DFT results

At the r²SCAN+D3(BJ) level, As₃P [P1̄, no. 2] shows a cell volume V of 179.6 Å³ and a number of formula units Z of 2. At the r2SCAN meta-GGA level, BaO₆PbSi₂ [Cmcm, no. 63] shows a volume of the conventional unit cell of 626.8 Å³ and a number of atoms in the cell of 40. According to HSEsol, BaNa₂SnTe₄ [I4̄2m, no. 121] has a unit cell volume (16 atoms) of 522.6 Å³. At the DFT (PBEsol) level, Al₂As₅GaIn₂ [R3m, no. 160] shows a cell volume (hexagonal axes) of 746.0 Å³ and a number of formula units Z of 3. At the r2SCAN meta-GGA level, MoNi2Ru [P4/mmm] shows a cell volume (4 atoms) of 50.03 Å³. According to DFT (PBEsol), AsSbSn₂Sr [C2/m, no. 12] has a volume of the conventional unit cell of 587.4 Å³ and a number of atoms in the cell of 20. At the SG4 level, HgTe [F-43m] shows a unit cell volume of 276.5 Å³ and a number of atoms in the cell of 8. According to SOGGA11, GeTe₂ [P4₂/mnm, no. 136] has a cell volume (Z = 2) of 173.6 Å³. According to rev-vdW-DF2, CdF₂I₂K₂ [I4/mmm, no. 139] has a cell volume V of 374.1 Å³, a number of formula units Z of 2 and a volume per atom of 26.72 Å³. According to DFT (PBEsol), Sc4GeSi3 [Pmm2] has a conventional cell volume (8 atoms) of 142.9 Å³ and a volume per atom of 17.86 Å³. At the r2SCAN meta-GGA level, Ca₂NSbZn [P4/mmm, no. 123] shows a volume of the conventional unit cell (5 atoms) of 100.8 Å³. According to r2SCAN meta-GGA, CdPtSi [P4/nmm, no. 129] has a volume of the unit cell (6 atoms) of 111.1 Å³ and a volume per atom of 18.51 Å³. At the DFT (PBE) level, AuCl₃In₂ [P3̄m1, no. 164] shows a unit-cell volume (6 atoms) of 172.1 Å³. According to r2SCAN meta-GGA, ordered Rb₀.₅Na₀.₅BeP [P4mm, no. 99] has a unit cell volume (6 atoms) of 119.5 Å³ and a volume per atom of 19.91 Å³. According to r2SCAN meta-GGA, In₃Os [P4₂/mnm, no. 136] has a cell volume V (Z = 4) of 363.8 Å³. At the HSE06 hybrid DFT level, O₁₃Ti₅W [P2₁/c, no. 14] shows a cell volume V (76 atoms) of 807.9 Å³ and a volume per atom of 10.63 Å³.